| formula | space group | theory | result |
|---|---|---|---|
| SnFr$_{2}$As$_{2}$S$_{6}$ | P-3m1 | r2SCAN+rVV10 | As quadrupolar coupling magnitude 156 MHz; max. NQR freq. (As) 77.9 MHz; principal EFG component V$_{zz}$ at the S site -15.8 ×10²¹ V/m²; asymmetry parameter η of the S EFG tensor 0.97; S quadrupolar coupling magnitude 26.5 MHz; max. NQR freq. (S) 15.2 MHz |
| InBi$_{2}$Na$_{3}$S$_{6}$ | C2/m | DFT (r2SCAN) | In quadrupolar coupling magnitude 19.7 MHz; max. NQR freq. (In) 3.24 MHz |
| AlLuB$_{4}$ | Pbam | DFT (r2SCAN) | Al quadrupolar coupling magnitude 2.63 MHz; max. NQR freq. (Al) 0.788 MHz |
| HgNa$_{2}$K$_{2}$As$_{2}$ | R-3m | r2SCAN+rVV10 | Na quadrupolar coupling magnitude 3.72 MHz; max. NQR freq. (Na) 1.86 MHz; principal EFG component V$_{zz}$ at the As site 14.5 ×10²¹ V/m²; asymmetry parameter η of the As EFG tensor 0.00; As quadrupolar coupling magnitude 109 MHz; max. NQR freq. (As) 54.4 MHz |
| NiLa$_{2}$Ba | R-3m | DFT (r2SCAN) | La quadrupolar coupling magnitude 17.0 MHz; max. NQR freq. (La) 3.64 MHz; principal EFG component V$_{zz}$ at the Ni site -0.57 ×10²¹ V/m²; asymmetry parameter η of the Ni EFG tensor 0.00; Ni quadrupolar coupling magnitude 2.22 MHz; max. NQR freq. (Ni) 1.11 MHz |
| TaNaSeS | P6$_{3}$mc | DFT (r2SCAN) | S quadrupolar coupling magnitude 2.32 MHz; max. NQR freq. (S) 1.16 MHz |
| Mo$_{3}$Ta$_{2}$Ti$_{2}$ | C2/m | DFT (r2SCAN) | Ta quadrupolar coupling magnitude 304 MHz; max. NQR freq. (Ta) 63.8 MHz |
| TaZnSr$_{2}$O$_{6}$ | C2/m | DFT (r2SCAN) | Zn quadrupolar coupling magnitude 0.778 MHz; max. NQR freq. (Zn) 0.221 MHz; principal EFG component V$_{zz}$ at the Ta site 2.29 ×10²¹ V/m²; asymmetry parameter η of the Ta EFG tensor 0.86; Ta quadrupolar coupling magnitude 176 MHz; max. NQR freq. (Ta) 34.7 MHz |
| PtMgBa | P4/nmm | DFT (r2SCAN) | Mg quadrupolar coupling magnitude 2.55 MHz; max. NQR freq. (Mg) 0.765 MHz |
| ZnCu$_{2}$Sc | P6$_{3}$/mmc | DFT (r2SCAN) | Cu quadrupolar coupling magnitude 2.67 MHz; max. NQR freq. (Cu) 1.33 MHz; principal EFG component V$_{zz}$ at the Zn site 8.79 ×10²¹ V/m²; asymmetry parameter η of the Zn EFG tensor 0.00; Zn quadrupolar coupling magnitude 25.9 MHz; max. NQR freq. (Zn) 7.78 MHz |
| GaRhLaCa | Amm2 | DFT (r2SCAN) | La quadrupolar coupling magnitude 39.4 MHz; max. NQR freq. (La) 8.43 MHz; principal EFG component V$_{zz}$ at the Rh site -11.6 ×10²¹ V/m²; asymmetry parameter η of the Rh EFG tensor 0.47; principal EFG component V$_{zz}$ at the Ga site 4.21 ×10²¹ V/m²; asymmetry parameter η of the Ga EFG tensor 0.68 |
| ZnPtPdZr | I-4m2 | DFT (r2SCAN) | Pd quadrupolar coupling magnitude 35.0 MHz; max. NQR freq. (Pd) 10.5 MHz; principal EFG component V$_{zz}$ at the Zn site 0.13 ×10²¹ V/m²; asymmetry parameter η of the Zn EFG tensor 0.00; Zn quadrupolar coupling magnitude 0.371 MHz; max. NQR freq. (Zn) 0.111 MHz |
| CrTi$_{2}$B$_{2}$ | P4/mbm | DFT (r2SCAN) | Cr quadrupolar coupling magnitude 15.9 MHz; max. NQR freq. (Cr) 7.97 MHz; principal EFG component V$_{zz}$ at the B site 0.25 ×10²¹ V/m²; asymmetry parameter η of the B EFG tensor 0.33; B quadrupolar coupling magnitude 0.250 MHz; max. NQR freq. (B) 0.127 MHz |
| Cd$_{2}$PbCl$_{6}$ | P-31m | r2SCAN+rVV10 | Cl quadrupolar coupling magnitude 18.5 MHz; max. NQR freq. (Cl) 9.46 MHz |
| V$_{4}$NbN$_{2}$ | C2/m | DFT (r2SCAN) | N quadrupolar coupling magnitude 0.277 MHz; max. NQR freq. (N) 0.246 MHz |
| GaRuCa$_{2}$ | R3m | r2SCAN+rVV10 | Ga quadrupolar coupling magnitude 48.8 MHz; max. NQR freq. (Ga) 24.4 MHz |